According to GGA-PBEsol, V3Ru in Cmcm has a unit cell volume (Z = 4) of 207.9 Å³ and a volume per atom of 12.99 Å³.

According to GFN1-xTB (tight binding), Ge5Sn3 in Cm, monoclinic has a unit cell volume of 419.5 Å³ and a number of atoms in the cell of 16.

According to MACE-MPA-0 (machine-learned potential), Cs2H6MnNa in P-3m1, trigonal has a unit cell volume (Z = 1) of 188.3 Å³ and a volume per atom of 18.83 Å³.

According to GGA-PBEsol, GePbSi2Y3 in P-1, triclinic has a unit cell volume of 310.8 Å³, a number of formula units Z of 2 and a volume per atom of 22.20 Å³.

According to CHGNet 0.3.0 (machine-learned potential), Zn2SeTe in R3m has a unit cell volume (hexagonal axes) of 1277 Å³ and a number of atoms in the cell of 48.

According to r2SCAN meta-GGA, Ca2GaIrO6 in C2/m, monoclinic has a unit cell volume of 227.3 Å³ and a number of atoms in the cell of 20.

According to SevenNet-l3i5 (machine-learned potential), GaN4ScY2 in I4/mmm, tetragonal has a unit cell volume of 208.9 Å³ and a number of formula units Z of 2.

According to PET-OMat-S (machine-learned potential), Ga4PSb3 in P-43m, cubic has a unit cell volume of 220.6 Å³, a number of formula units Z of 1 and a volume per atom of 27.58 Å³.

According to PET-OMAD-S (machine-learned potential), Li3PS2Se2 in P21, monoclinic has a unit cell volume of 331.6 Å³ and a number of formula units Z of 2.

According to DFT-LDA, BeCdGe2P4 in I-4 has a unit cell volume of 305.4 Å³ and a number of formula units Z of 2.

According to PET-OMAD-S (machine-learned potential), As2AuCs4Cu in C2/m, monoclinic has a unit cell volume (Z = 2) of 542.0 Å³ and a volume per atom of 33.87 Å³.

According to RPBE, AgCaY6 in P-6m2, hexagonal has a unit cell volume (8 atoms) of 257.5 Å³.

At the r2SCAN meta-GGA level, MnFeP2 in Pmn21 shows a unit cell volume of 97.04 Å³ and a number of formula units Z of 2.

At the GGA-PBEsol level, AlAsInSb in R3m, rhombohedral shows a unit cell volume (hexagonal axes) of 342.5 Å³, a number of formula units Z of 3 and a volume per atom of 28.54 Å³.

According to SevenNet-l3i5 (machine-learned potential), Ag2KPSe4 in I222, orthorhombic has a unit cell volume (Z = 2) of 434.7 Å³.

According to PET-OMat-S (machine-learned potential), CdHgSe2 in P3m1 has a unit cell volume of 121.5 Å³, a number of atoms in the cell of 4 and a volume per atom of 30.38 Å³.

At the MACE-MPA-0 (machine-learned potential) level, CaCu5-type Co5La shows a unit cell volume (Z = 1) of 87.53 Å³.

According to r2SCAN+rVV10, MoO4Sn in P213, cubic has a unit cell volume (24 atoms) of 373.4 Å³.

According to PBEsol+U, CsOsF6 in R-3m has a unit cell volume (hexagonal axes, Z = 3) of 445.6 Å³.

According to HSE06+D3, F3Pb in P42/m, tetragonal has a unit cell volume of 248.6 Å³, a number of formula units Z of 4 and a volume per atom of 15.54 Å³.

According to GGA-PBEsol, NiPd5Sn8 in P1 has a unit cell volume (Z = 1) of 276.5 Å³.

According to DFT-LDA, MgO8S2Sr in P-3m1, trigonal has a unit cell volume of 150.9 Å³ and a number of formula units Z of 1.

According to GGA-PBEsol, Al6NbTi in Cmmm, orthorhombic has a unit cell volume (Z = 2) of 250.6 Å³.

At the MACE-MPA-0+D3(BJ) (machine-learned potential) level, HfS3 in P21/m, monoclinic shows a unit cell volume of 157.9 Å³ and a number of formula units Z of 2.

According to SevenNet-l3i5 (machine-learned potential), Mg5ZnO6 in R3 has a unit cell volume (hexagonal axes) of 441.7 Å³, a number of atoms in the cell of 36 and a volume per atom of 12.27 Å³.

At the DFT-LDA level, CsLuO8S2 in P-3m1, trigonal shows a unit cell volume (Z = 1) of 201.2 Å³.

According to r2SCAN meta-GGA, CdLiPSe4 in I-4, tetragonal has a unit cell volume of 380.9 Å³ and a number of atoms in the cell of 14.

At the r2SCAN meta-GGA level, Al15CrN16 in P3m1, trigonal shows a unit cell volume (32 atoms) of 335.7 Å³.

At the GGA-PBEsol level, AsBiIn3P in Imm2, orthorhombic shows a unit cell volume of 362.0 Å³, a number of atoms in the cell of 12 and a volume per atom of 30.16 Å³.

At the PET-OMat-S (machine-learned potential) level, purple gold (Al2Au) shows a unit cell volume of 221.6 Å³ and a number of atoms in the cell of 12.

According to PET-OMAD-S+D3(BJ) (machine-learned potential), LaTaO4 in I41/amd has a unit cell volume (Z = 4) of 395.7 Å³.

According to r2SCAN+rVV10, In4NP3 in P3m1, trigonal has a unit cell volume (8 atoms) of 182.6 Å³.